DFT results

HfRuGa2 (space group #11) by r2SCAN -> unit cell volume (Z = 2) 129.7 Å³
ordered PbHf0.5Ti0.5O3 (space group #87) by SevenNet-l3i5 (machine-learned potential) -> unit cell volume 266.2 Å³, number of atoms in the cell 20, volume per atom 13.31 Å³
Sb3AsS2Se4 (space group Cm) by PET-OMat-S+D3(BJ) (machine-learned potential) -> unit cell volume (20 atoms) 494.0 Å³
Tl2Ge(BO3)2 (space group R-3m) by r2SCAN -> unit cell volume (hexagonal axes) 455.1 Å³, number of formula units Z 3
SC16 AlAs by GFN1-xTB (tight binding) -> unit cell volume (Z = 8) 310.2 Å³
Pt3Ga7 (space group #229) by r2SCAN -> unit cell volume (Z = 4) 681.0 Å³, volume per atom 17.02 Å³
Sc2HfZn6 (space group #191) by PBEsol -> unit cell volume 148.0 Å³, number of atoms in the cell 9
TeSe3O8 (space group #40) by PET-OMat-S+D3(BJ) (machine-learned potential) -> unit cell volume (Z = 4) 732.8 Å³
TlF (space group #216) by PBE -> unit cell volume (8 atoms) 232.3 Å³
CuScS2 (space group #122) by PBEsol -> unit cell volume 324.8 Å³, number of atoms in the cell 16, volume per atom 20.30 Å³
HgO (space group F-43m) by r2SCAN+rVV10 -> unit cell volume (Z = 4) 140.0 Å³
ordered Hf2Te0.25Se0.25S0.5 (space group #44) by PET-OMat-S (machine-learned potential) -> unit cell volume 501.7 Å³, number of atoms in the cell 24
LaRhGe3 (space group I4mm) by r2SCAN -> unit cell volume 198.4 Å³, number of atoms in the cell 10
Sn3WO6 (space group P21/m) by HSE06 -> unit cell volume (20 atoms) 363.4 Å³
HfZrTi6Mn4 (space group #139) by HSE06 -> unit cell volume 369.5 Å³, number of formula units Z 2
La3Cu3Sb4 (space group #220) by PET-OMAD-S (machine-learned potential) -> unit cell volume (40 atoms) 933.1 Å³, volume per atom 23.33 Å³